DFT results

When Mg₆PdCu₂ [#71] is calculated with r2SCAN meta-GGA, the hull distance is 42 meV per atom, the cohesion energy is 2.67 eV atom⁻¹, the electronic density of states at the Fermi level N(EF) is 0.38 per eV per atom, the band-structure Sommerfeld coefficient γ_band is 8.10 mJ/(mol K²) and the volumetric mass density is 3.90 g/cm3.
We ran r2SCAN meta-GGA on Nb2NiSi2 [Immm] and found that its hull distance is 0.0 meV per atom, its cohesion energy is 6.14 eV atom⁻¹, its electronic density of states at the Fermi level N(EF) is 0.24 per eV per atom, its band-structure Sommerfeld coefficient γ_band is 2.85 mJ/(mol K²) and its volumetric mass density is 7.07 g/cm3.